We ran r2SCAN on v$_\text{Mg}^{0}$ in pyrite-type magnesium peroxide and found that its change in total supercell magnetisation on introducing a vacancy is 2 μ_B.

When v$_\text{Te}^{0}$ in Y$_{5}$GeTe$_{5}$ (space group C2/m) is calculated with r2SCAN+rVV10, the change in total supercell magnetisation on introducing a vacancy is 0.00 μ_B.

We ran r2SCAN on v$_\text{Fe}^{0}$ in FePd$_{3}$ (space group I4/mmm) and found that its change in total supercell magnetisation on introducing a vacancy is -3.13 μ_B.

When v$_\text{Cu}^{0}$ in Ag$_{2}$CuNbTe$_{4}$ (space group P-42m) is calculated with r2SCAN, the change in total supercell magnetisation on introducing a vacancy is 0.00 μ_B.

When a neutral Al vacancy in V3AlC2 (space group P63/mmc) is calculated with r2SCAN, the change in total supercell magnetisation on introducing a vacancy is 0.00 μ_B.

We ran r2SCAN on v$_\text{In}^{0}$ in CaPdIn$_{5}$ (space group P4/mmm) and found that its change in total supercell magnetisation on introducing a vacancy is 0.00 μ_B.